We ran G0W0@r²SCAN, before the exciton on C₁₈H₁₀O₃NSF₅ [P2₁] and found that its computed QP gap Eg (G₀W₀, no e–h interaction) is 5.78 eV.
We ran PET-OMat-S (machine-learned potential) on Al₄AsIn₂Sb₅ [P3m1] (lattice parameters set to Ga₂Al₄AsSb₅ values) and found that its lowest zone-center optical phonon frequency (negative if imaginary) is 21.24 cm⁻¹.
We ran DFT-r2SCAN on MgRhZn₄ [Pmma] and found that its average Bader volume of Mg is 6.2 Å3, its average Bader volume of Rh is 18.8 Å3 and its average Bader volume of Zn is 16.5 Å3.
When Cl₆Na₂Ti [R-3] is calculated with r²SCAN+rVV10 shifted to the HSE06 gap, the direct-transition absorption onset at α = 1 × 10⁴ cm⁻¹ is 3.51 eV, the computed absorption onset energy minus bandgap is 0.03 eV, the direct-transition absorption onset at α = 10 × 10⁴ cm⁻¹ is 3.68 eV, the optical absorption coefficient for vertical transitions at a wavelength of 589 nm is 0.00 per μm and the limiting efficiency of a 0.5-micrometre-thick solar cell based on the direct absorption spectrum is 1.2 %.